{"formula": "intermetallic HfRh3", "sg": "#166", "xc": "PBEsol+DMFT", "Sommerfeld coefficient γ [mJ/(mol K²)]": 8.776, "experiment": "HfRh3 (Cu3Au type, Pm-3m): Sommerfeld coefficient = 10.16 mJ/(mol K²) (annealed 3 h at 1700 °C, low-temperature specific heat)"}
{"formula": "Co2Te (cobalt telluride)", "sg": "#63", "xc": "PBEsol+DMFT", "Sommerfeld coefficient γ [mJ/(mol K²)]": 27.396}
{"formula": "CaRh2O6 (calcium rhodium oxide)", "sg": "#162", "xc": "PBEsol+DMFT", "Sommerfeld coefficient γ [mJ/(mol K²)]": 44.343}
{"formula": "intermetallic W3Mo4", "sg": "#42", "case": "uniaxially strained by +0.8% along [001]", "xc": "PBEsol+DMFT", "Sommerfeld coefficient γ [mJ/(mol K²)]": 9.730}
{"formula": "intermetallic Pt8Ni2ZnHg", "sg": "#139", "xc": "PBEsol+DMFT", "Sommerfeld coefficient γ [mJ/(mol K²)]": 65.65}
{"formula": "intermetallic CoNi3Cu3 (11-20)", "sg": "#160", "case": "t_film = 3.7 Å", "xc": "PBEsol+DMFT", "Sommerfeld coefficient γ [mJ/(mol K²)]": 170.59}
{"formula": "LiRuPb2O6", "sg": "I4/m", "xc": "PBEsol+DMFT", "Sommerfeld coefficient γ [mJ/(mol K²)]": 13.95}
{"formula": "intermetallic CoNiZn2", "sg": "#123", "xc": "PBEsol+DMFT", "Sommerfeld coefficient γ [mJ/(mol K²)]": 21.080}
{"formula": "Sr2NiCuP2 (strontium nickel copper phosphide)", "sg": "#187", "xc": "PBEsol+DMFT", "Sommerfeld coefficient γ [mJ/(mol K²)]": 5.388}
{"formula": "intermetallic Sc2HfPd", "sg": "#123", "xc": "PBEsol+DMFT", "Sommerfeld coefficient γ [mJ/(mol K²)]": 12.760}
{"formula": "intermetallic MgNbZn2", "sg": "#225", "xc": "PBEsol+DMFT", "Sommerfeld coefficient γ [mJ/(mol K²)]": 12.872}
{"formula": "ZrNbAs", "sg": "I4/mmm", "xc": "PBEsol+DMFT", "Sommerfeld coefficient γ [mJ/(mol K²)]": 3.924}